{"compound": "Na2 Pd1 S2", "space_group": "Cmc2_1", "method": "DFT (r2SCAN)", "refractive index for light polarized along the a axis": 2.980, "n_b": 2.070, "refractive index for polarisation parallel to the c-axis": 2.251}
{"compound": "ferroelectric CsH2AsO4", "experiment": "CsH2AsO4 (I-42d): refractive index 1.55 (single crystal, at 1064 nm, in the basal plane, 293 K), refractive index 1.53 (single crystal, at 1064 nm, along c, 293 K)", "method": "DFT (r2SCAN)", "refractive index for light polarized along the a axis": 1.549, "n_b": 1.571, "refractive index for polarisation parallel to the c-axis": 1.540}